First-principles data

HfNb₂Si₂C₅ in P3m1 | DFT (PBEsol) | volume of the unit cell (10 atoms): 128.0 Å³
LuScGe2 in Pm | hybrid DFT (HSE06) | conventional cell volume (Z = 1): 80.67 Å³
cubic ZrO₂ | DFT (PBEsol) | cell volume (12 atoms): 129.9 Å³ | volume per atom: 10.82 Å³
Ir2RhS8 in P-1 | DFT (r2SCAN) | cell volume (Z = 1): 183.9 Å³
FeNi₆ in R3̄ | MACE-MPA-0 (machine-learned potential) | conventional cell volume (hexagonal axes): 232.2 Å³ | number of formula units Z: 3
Nb₇Mo in I4/mmm | r2SCAN+D3(BJ)-ATM | unit cell volume (16 atoms): 279.7 Å³ | volume per atom: 17.48 Å³
B1 CsI | DFT (PBEsol) | volume of the conventional unit cell: 446.7 Å³ | number of formula units Z: 4
NbVS₃ in P1̄ | r2SCAN+rVV10 | cell volume V (60 atoms): 1039 Å³
Sc₄C₃ in I4̄3d | DFT (PBEsol) | cell volume: 362.9 Å³ | number of atoms in the cell: 28
Ag₂Sn₅ in C2/m | PET-OMat-S (machine-learned potential) (remark: doubtful) | conventional cell volume: 349.8 Å³ | number of atoms in the cell: 14 | volume per atom: 24.98 Å³
MgBe₅S₂Te₄ in P3m1 | TPSSh | conventional cell volume (12 atoms): 256.6 Å³
NaHgBrF₂ in P2₁/m | r2SCAN+rVV10 | cell volume V: 193.0 Å³ | number of atoms in the cell: 10